intermetallic La3Ag2In (P-3m1, trigonal) | r²SCAN | elastic constant (C11) 76.3 GPa | elastic constant (C12) 43.4 GPa | elastic constant (C13) 34.4 GPa | elastic constant (C33) 85.3 GPa | elastic constant (C44) 13.6 GPa | elastic constant (C14) -7.2 GPa
In2GaAlTe4 (indium gallium aluminum telluride) (C2, monoclinic) | r2SCAN+rVV10 (remark: elastically unstable) | elastic constant (C46) -1.3 GPa
intermetallic La2MgGa (P4/mmm, tetragonal) | r²SCAN | elastic constant (C11) 59.4 GPa | elastic constant (C12) 35.1 GPa | elastic constant (C13) 34.9 GPa | elastic constant (C33) 47.0 GPa | elastic constant (C44) 34.0 GPa | elastic constant (C66) 33.4 GPa
intermetallic LaRuZn11 (C2/m, monoclinic) | r²SCAN | elastic constant (C46) -2.3 GPa
intermetallic HfAu4 (I4/m, tetragonal) | r²SCAN | elastic constant (C11) 191 GPa | elastic constant (C12) 137 GPa | elastic constant (C13) 155 GPa | elastic constant (C33) 191 GPa | elastic constant (C44) 67.0 GPa | elastic constant (C66) 47.1 GPa
CsCl-type PuRu | r²SCAN | elastic constant (C11) 145 GPa | elastic constant (C12) 116 GPa | elastic constant (C44) 27.8 GPa
VC10N2H8F3 (I222) | r2SCAN+rVV10 and HSE06 | elastic constant (C44) 7.8 GPa | elastic constant (C55) 3.4 GPa | elastic constant (C66) 9.8 GPa
C9H10ClNO2 (P-1, triclinic) | r2SCAN+rVV10 | elastic constant (C44) 11.6 GPa | elastic constant (C55) 6.3 GPa | elastic constant (C66) 6.6 GPa | elastic constant (C14) 1.7 GPa | elastic constant (C15) 1.1 GPa | elastic constant (C16) -0.3 GPa
intermetallic Zr3Zn4Ga2 (C2/m, monoclinic) | r²SCAN | elastic constant (C44) 96.0 GPa | elastic constant (C55) 65.1 GPa | elastic constant (C66) 95.0 GPa | elastic constant (C15) -11.1 GPa | elastic constant (C25) 10.7 GPa | elastic constant (C35) -20.5 GPa
AlSeCl7 (P1, triclinic) | r2SCAN+rVV10 | elastic constant (C11) 23.7 GPa | elastic constant (C12) 9.1 GPa | elastic constant (C13) 7.0 GPa | elastic constant (C22) 22.2 GPa | elastic constant (C23) 7.4 GPa | elastic constant (C33) 22.8 GPa
C6H14Cl4N4 (Pnnm, orthorhombic) | r2SCAN+rVV10 | elastic constant (C44) 13.3 GPa | elastic constant (C55) 2.6 GPa | elastic constant (C66) 15.5 GPa
Hf2ZnN (P63/mmc) | r²SCAN | elastic constant (C11) 301 GPa | elastic constant (C12) 78.2 GPa | elastic constant (C13) 94.7 GPa | elastic constant (C33) 249 GPa | elastic constant (C44) 85.8 GPa
CH6MnN10 (P21/c) | r2SCAN+rVV10 | elastic constant (C11) 26.2 GPa | elastic constant (C12) 15.6 GPa | elastic constant (C13) 19.8 GPa | elastic constant (C22) 22.7 GPa | elastic constant (C23) 15.2 GPa | elastic constant (C33) 33.7 GPa
C7H15ClN2O4 (P1, triclinic) | r2SCAN+rVV10 | elastic constant (C44) 10.4 GPa | elastic constant (C55) 9.4 GPa | elastic constant (C66) 6.7 GPa | elastic constant (C14) 0.8 GPa | elastic constant (C15) -0.9 GPa | elastic constant (C16) 1.5 GPa
intermetallic Co3Sn2 (R-3m, rhombohedral) | r²SCAN | elastic constant (C11) 205 GPa | elastic constant (C12) 96.2 GPa | elastic constant (C13) 52.8 GPa | elastic constant (C33) 198 GPa | elastic constant (C44) 60.7 GPa | elastic constant (C14) -11.5 GPa
Na2HP3O9 (P-1, triclinic) | r²SCAN | elastic constant (C45) -0.9 GPa | elastic constant (C46) -0.1 GPa | elastic constant (C56) 0.8 GPa
K2Li(SCN)3 (Pna21) | r²SCAN | elastic constant (C11) 30.7 GPa | elastic constant (C12) 14.4 GPa | elastic constant (C13) 10.2 GPa | elastic constant (C22) 34.9 GPa | elastic constant (C23) 7.9 GPa | elastic constant (C33) 26.7 GPa
intermetallic Zr3Rh2Ir (Cmmm, orthorhombic) | r²SCAN | elastic constant (C11) 236 GPa | elastic constant (C12) 142 GPa | elastic constant (C13) 173 GPa | elastic constant (C22) 220 GPa | elastic constant (C23) 179 GPa | elastic constant (C33) 206 GPa
intermetallic NbFe4Pt (F-43m, cubic) | r²SCAN | elastic constant (C11) 299 GPa | elastic constant (C12) 152 GPa | elastic constant (C44) 122 GPa
Ca2Fe2N3 (calcium iron nitride) (C2/m, monoclinic) | r²SCAN | elastic constant (C44) 33.6 GPa | elastic constant (C55) 66.0 GPa | elastic constant (C66) 64.2 GPa | elastic constant (C15) -18.7 GPa | elastic constant (C25) 16.2 GPa | elastic constant (C35) 13.7 GPa
FeWCl5 (iron tungsten chloride) (C2/c, monoclinic) | r2SCAN+U+rVV10 | elastic constant (C44) 6.0 GPa | elastic constant (C55) 6.8 GPa | elastic constant (C66) 5.2 GPa | elastic constant (C15) -1.1 GPa | elastic constant (C25) 0.8 GPa | elastic constant (C35) 0.1 GPa
intermetallic VNiPt6 (P4/mmm, tetragonal) | r²SCAN | elastic constant (C11) 348 GPa | elastic constant (C12) 189 GPa | elastic constant (C13) 190 GPa | elastic constant (C33) 354 GPa | elastic constant (C44) 118 GPa | elastic constant (C66) 127 GPa
intermetallic LaY3 (Cmcm, orthorhombic) | r²SCAN | elastic constant (C44) 21.5 GPa | elastic constant (C55) 20.1 GPa | elastic constant (C66) 23.4 GPa
intermetallic SrCd2 (Imma, orthorhombic) | r²SCAN | elastic constant (C11) 79.6 GPa | elastic constant (C12) 12.7 GPa | elastic constant (C13) 28.7 GPa | elastic constant (C22) 58.2 GPa | elastic constant (C23) 25.2 GPa | elastic constant (C33) 54.3 GPa